According to SCAN, TiGe in P4/mmm has a unit cell volume of 31.07 Å³ and a number of formula units Z of 1.
At the LDA level, elemental antimony in P63/mmc shows a cell volume of 52.28 Å³, a number of atoms in the cell of 2 and a volume per atom of 26.14 Å³.
According to r²SCAN, Sc4Tc3Ni in Im-3m has a unit cell volume of 264.6 Å³, a number of atoms in the cell of 16 and a volume per atom of 16.54 Å³.
According to HSE, YVO3 in Pnma has a cell volume V of 223.8 Å³ and a number of atoms in the cell of 20.
At the GGA-PBEsol level, lithium caesium sulphate in F-43m shows a cell volume of 474.0 Å³, a number of formula units Z of 4 and a volume per atom of 16.93 Å³.
According to r²SCAN, Sr4Au3Sn in Pmm2 has a conventional cell volume of 246.6 Å³ and a number of formula units Z of 1.
According to r²SCAN+rVV10, Hg3CrSe2F6 in P-3m1 has a cell volume of 220.6 Å³ and a number of atoms in the cell of 12.
At the PET-OMat-S (machine-learned potential) level, Zr8MoWGe6 in I-42m shows a unit cell volume of 595.0 Å³ and a number of atoms in the cell of 32.
According to GGA-PBE, α-cristobalite germanium(IV) oxide has a volume of the conventional unit cell of 189.7 Å³ and a number of formula units Z of 4.
At the r²SCAN+rVV10+SOC level, YSc2Ga2N5 in Imm2 shows a cell volume of 226.7 Å³ and a number of atoms in the cell of 20.
According to PET-MAD-S 1.6 (machine-learned potential), KLaO2 in R-3m has a unit cell volume (hexagonal axes, 12 atoms) of 222.4 Å³.
According to RPBE, Cd6HgTe7 in R3m has a unit cell volume (hexagonal axes, Z = 3) of 1601 Å³.
At the r²SCAN+rVV10 level, Mg2TeS in P63/mmc shows a volume of the conventional unit cell of 172.9 Å³ and a number of formula units Z of 2.
According to HSE06+D3(BJ), PSe2S3F in P1 has a unit cell volume of 164.5 Å³, a number of formula units Z of 1 and a volume per atom of 23.50 Å³.
According to HSE12s, lead nickelate in Pm-3m has a cell volume of 52.69 Å³ and a number of atoms in the cell of 5.
At the WC level, Zr2Nb in I4/mmm shows a unit-cell volume (6 atoms) of 123.1 Å³.